DFT results

formula & symmetry & theory & result \\
\hline
Na$_2$HgSiS$_4$ & I$\bar{4}$2m, No. 121 & WC & unit cell volume (16 atoms) 387.8 Å³; volume per atom 24.24 Å³ \\
W3MoSe4Te4 & Cm & MACE-MPA-0+D3(BJ) (machine-learned potential) & unit-cell volume (24 atoms) 542.2 Å³; volume per atom 22.59 Å³ \\
Na$_2$IrH$_7$ & Imm2, No. 44 & DFT (r2SCAN) & unit-cell volume (Z = 2) 210.6 Å³ \\
Sc3Ir2Ni & Cmmm & r²SCAN+rVV10 & volume of the unit cell 193.9 Å³; number of formula units Z 2 \\
Nb2Co2GaP & I-42d & DFT-PBEsol & conventional cell volume 345.7 Å³; number of formula units Z 4; volume per atom 14.40 Å³ \\
Al$_3$NPSb & Cm, No. 8 & DFT-PBEsol & cell volume (12 atoms) 220.4 Å³; volume per atom 18.36 Å³ \\
Sr6Pt2In & Immm & DFT (r2SCAN) & cell volume (Z = 4) 1247 Å³ \\
ScInN2 & R-3m & SevenNet-l3i5+D3(BJ) (machine-learned potential) & unit cell volume (hexagonal axes) 144.3 Å³; number of formula units Z 3 \\
Sn$_3$PtS$_7$Te & R3m, No. 160 & MACE-MPA-0 (machine-learned potential) & volume of the conventional unit cell (hexagonal axes, Z = 3) 892.2 Å³; volume per atom 24.78 Å³ \\
TlIn2NpCl6 & C2/m & r²SCAN+rVV10 & unit-cell volume 661.6 Å³; number of formula units Z 2 \\
ordered SrHf$_{0.5}$Zr$_{0.5}$O$_3$ & P4/mmm, No. 123 & MACE-MPA-0 (machine-learned potential) & volume of the unit cell (10 atoms) 144.9 Å³ \\
CaCu5-type LaCo5 & P6/mmm & DFT-PBEsol & conventional cell volume 82.49 Å³; number of atoms in the cell 6 \\